Simulation summary

Formula; Space group; Case; experiment; Functional; Cohesive energy per atom [eV per atom]
α-alane (AlH₃); -; on the r2SCAN structure; cohesive energy = 2.67 eV per atom; AFQMC; 2.74
alpha-SnSe; -; on the r2SCAN+rVV10 structure; cohesive energy = 619 kJ/mol (heats of formation); AFQMC; 3.50
alpha-TiPd; -; -; -; r²SCAN+rVV10; 5.23
ThOSe; P4/nmm; -; -; r²SCAN; 6.98
CeRu4P12; Im-3; -; -; r²SCAN+rVV10; 5.12
orthorhombic Sb₂Se₃; Pnma; -; cohesive energy = 2.82 eV per atom (heats of formation); r²SCAN; 2.82